formula; space group; case; method; remark; result
IrSe2Br12; C2/m; -; r2SCAN+rVV10; -; "energy above the ground-state hull 12 meV atom⁻¹; cohesive energy Ec 2.25 eV per atom; ρ 4.79 g/cc; spin-orbit-corrected formation energy per atom -0.202 eV per atom"
trigonal GaNH2; #156; -; r2SCAN+rVV10; -; "absolute value of eQV_zz/h at the nitrogen nucleus 1.32 MHz; N NQR frequency ν_NQR (highest line) 0.987 MHz"
triclinic Tl2PbCrCl6; #2; -; r2SCAN+U+rVV10; -; electron effective mass 6.10 m0
tetragonal NaLi2CuH4; #121; -; r²SCAN; -; splitting of the top two valence bands 0.36 eV
C5H9N3; P212121; -; r2SCAN+rVV10; -; "dNN(H–N) 1.01 angstrom; dNN(C–H) 1.08 angstrom; dNN(C–N) 1.32 angstrom"
monoclinic Ba2MgPt2Sn3; #8; -; r²SCAN; -; "Im ε_inter at ħω = 3 eV 11; Im ε_inter at ħω = 5 eV 5.8"
orthorhombic indium(III) arsenate; #65; -; AFQMC; -; cohesive energy Ec 4.259 eV per atom
monoclinic Li4FeSbO6; #5; -; r2SCAN+U; -; "electron occupation of the 3d subshell per iron atom 5.7; centroid of the occupied Fe 3d PDOS (E_VBM = 0) -5.57 eV; electron occupation of the 5s subshell per antimony atom 0.7; centroid of the occupied Sb 5s PDOS (E_VBM = 0) -7.86 eV; electron occupation of the 5p subshell per antimony atom 1.1; centroid of the occupied Sb 5p PDOS (E_VBM = 0) -4.66 eV"
monoclinic WNi5Rh2; #12; -; r²SCAN; -; "plasma frequency 2.20 eV; square root of the mean-square Fermi velocity 1.52 ×10⁵ m/s; λ × ρ0 17.9 ×10⁻¹⁶ Ω m²; ħω_p,min 1.93 eV; largest principal plasma frequency 2.58 eV; resistivity × MFP along the best axis 14.4 ×10⁻¹⁶ Ω m²"
SrTh(PO4)2; C2; -; r²SCAN; -; "absolute value of eQV_zz/h at the thorium nucleus 3511 MHz; Th NQR frequency ν_NQR (highest line) 1052 MHz; EFG tensor eigenvalue Vzz for P -2.88 ×10²¹ V/m²; EFG asymmetry (P) 0.89"
La4Te3; I-43d; -; r2SCAN+rVV10; -; "electron occupation of the 5d subshell per lanthanum atom 2.4; occupied La 5d band centre relative to EF -2.31 eV; electron occupation of the 4f subshell per lanthanum atom 0.2; occupied La 4f band centre relative to EF -2.02 eV; electron occupation of the 5s subshell per tellurium atom 1.5; occupied Te 5s band centre relative to EF -12.24 eV"
trigonal Ga2AlSb3; #157; Sn-for-Al substitution (Sn_{Al}), 1 of 6 replaced; N12; doubtful; substitution energy 0.44 eV
tetragonal Mn2CdSi; #123; -; HSE; doubtful; minimum optical phonon frequency ω_min at the Γ point (imaginary modes negative) 85.11 cm⁻¹
SnCl3; C2/m; at 4 GPa; r2SCAN+D3(BJ); "doubtful: the cells may differ in a second way, such as a distortion that only some of them made, so their differences needn't come from the stated change; without LO-TO splitting"; highest phonon wavenumber at q = 0 (without LO–TO splitting) 380 cm⁻¹
tetragonal Pd17Ga5Th10O18; #139; -; r²SCAN; -; V/N 15.2 Å³ per atom
tetragonal Mn2VO6; #136; -; r2SCAN+U; -; formation enthalpy -2.07 eV per atom
K4P2O6·4H2O; Cc; -; r²SCAN; -; "single-crystal elastic constant C44 21.3 GPa; single-crystal elastic constant C55 10.5 GPa; single-crystal elastic constant C66 14.2 GPa; single-crystal elastic constant C15 5.5 GPa; single-crystal elastic constant C25 2.2 GPa; single-crystal elastic constant C35 -1.5 GPa"
monoclinic hafnium titanate; #13; n-type carriers; r2SCAN+SOC; -; "peak relaxation-time-normalized power factor at 300 K 16 ×10¹⁰ W/(m K² s); peak relaxation-time-normalized power factor at 600 K 26 ×10¹⁰ W/(m K² s); peak relaxation-time-normalized power factor at 900 K 28 ×10¹⁰ W/(m K² s)"
In3GaPSb3; R3m; at 1 GPa; r²SCAN; -; minimum optical phonon frequency ω_min at the Γ point (imaginary modes negative) 29.13 cm⁻¹
B20 MnSi; P213; (100) surface; r²SCAN; -; ΔE_ads of undissociated NH3 at the r²SCAN level -0.98 eV
orthorhombic Ti4CuO2; #63; -; r²SCAN; -; "Im ε_inter at ħω = 0.5 eV 52; Im ε_inter at ħω = 0.75 eV 55; Im ε_inter at ħω = 1 eV 39; Im ε_inter at ħω = 1.25 eV 33; Im ε_inter at ħω = 1.5 eV 26; Im ε_inter at ħω = 2 eV 20"
trigonal Y3C12As2; #164; spin-orbit: if heavy; r²SCAN; -; r2SCAN resistivity of a square wire of width 8 nm at 300 K, including any spin-orbit correction 29.8 μΩ cm
bcc bismuth; -; -; r2SCAN+rVV10; -; formation enthalpy 0.19 eV per atom
trigonal Cs2U(PO4)2; #164; -; r2SCAN+U shifted to the HSE06 gap; -; "threshold energy for direct absorption of 1 per micrometer 5.31 eV; theoretical absorption onset energy minus bandgap 1.98 eV; threshold energy for direct absorption of 10 per micrometer 5.88 eV; α_dir(589 nm) 0.00 per μm; theoretical maximum power conversion efficiency of a 0.5 μm thick solar cell from direct absorption 0.6 %"
Ta4Ir5Sb5; I-4; -; r²SCAN; -; "single-axis rms displacement u_rms (Ta, 0 K) 0.027 angstrom; single-axis rms displacement u_rms (Ir, 0 K) 0.027 angstrom; single-axis rms displacement u_rms (Sb, 0 K) 0.032 angstrom"
MAX-phase Ti2GaN; -; -; PBEsol with the coupling to phonons; -; Sommerfeld constant γ 4.90 mJ/(mol K²)
rhombohedral SnGe3Si6; #160; -; MACE-MPA-0 (machine-learned potential); -; minimum optical phonon frequency ω_min at the Γ point (imaginary modes negative) 49.72 cm⁻¹
tetragonal HgCdTe2; #115; H in an interstitial position (H_{i}); HSE; -; "(+/0) defect level above the top of the valence band 0.72 eV; (+/0) defect level below the bottom of the conduction band 0.00 eV"
orthorhombic CsBeVO4; #62; -; r²SCAN; -; splitting of the top two valence bands 0.00 eV
MgHg4Te5; I-4m2; -; r2SCAN+SOC; The undoped crystal's own electrons and holes change the coefficient by 10 μV/K or more up to 10¹⁹ per cm³ at 300 K, up to 10¹⁹ at 600 K and up to 10²⁰ at 900 K, and the second set's often at heavier doping and lower temperature too. Those values, of which some even have their sign reversed, hang on the gap, and on giving electrons and holes the same relaxation time. r2SCAN can close a real gap. HSE06 gives these bands a gap of 0.22 eV; "thermopower S (undoped, T = 300 K) -76 μV/K; thermopower S (undoped, T = 600 K) -73 μV/K; thermopower S (undoped, T = 900 K) -70 μV/K"
alpha-aluminum oxide; #167; Y-for-Al substitution (Y_{Al}); r2SCAN with HSE06 band edges; -; 300 K emission peak width (FWHM) for capture of a CBM electron by the +1 charge state 0.89 eV
cubic calcium fluoride; #225; F vacancy paired with a F vacancy (V_{F}–V_{F}); HSE; at or just beyond a band edge in HSE06; "(-/2-) defect level above the top of the valence band 9.58 eV; (-/2-) defect level below the bottom of the conduction band -0.12 eV"